Task: estimate the r²SCAN result for LaY5Rh6 (Immm).
Answer: La 5d electron count per atom (filled states) 2.3, occupied La 5d band center relative to the Fermi level -2.65 eV, La 4f electron count per atom (filled states) 0.2, occupied La 4f band center relative to the Fermi level -2.07 eV, Y 4d electron count per atom (filled states) 1.9 and occupied Y 4d band center relative to the Fermi level -2.50 eV